Simulation summary

crystal & symmetry & theory & result & observed \\
\hline
NaPd$_4$As$_3$ & #44 & DFT-r2SCAN & energy above hull 36 meV/atom; cohesive energy 3.68 eV/atom; states at Fermi level 0.44 per eV per atom; unenhanced Sommerfeld coefficient 8.32 mJ/(mol K²); density 7.88 g/cm³ & - \\
YNbRh$_2$Bi$_2$ & #31 & DFT-r2SCAN & vibrational entropy (50 K) 25.2 J/(mol K); vibrational entropy (100 K) 80.4 J/(mol K); vibrational entropy (200 K) 165.6 J/(mol K); vibrational entropy (298 K) 221.4 J/(mol K); vibrational entropy (600 K) 324.0 J/(mol K); vibrational entropy (1000 K) 399.6 J/(mol K) & - \\
trinickel tetrasulfide (Ni3S4) & #227 & DFT-r2SCAN & vibrational entropy (50 K) 7.0 J/(mol K); vibrational entropy (100 K) 36.4 J/(mol K); vibrational entropy (200 K) 107.1 J/(mol K); vibrational entropy (298 K) 163.8 J/(mol K); vibrational entropy (600 K) 277.2 J/(mol K); vibrational entropy (1000 K) 364.7 J/(mol K) & standard entropy = 186.6 J/(mol K) (298 K) \\
Ag$_2$HgSe$_2$SnTe$_2$ & C2 & r²SCAN+rVV10 & vibrational entropy (50 K) 99.2 J/(mol K); vibrational entropy (100 K) 192.8 J/(mol K); vibrational entropy (200 K) 314.4 J/(mol K); vibrational entropy (298 K) 391.2 J/(mol K); vibrational entropy (600 K) 528.0 J/(mol K); vibrational entropy (1000 K) 629.6 J/(mol K) & - \\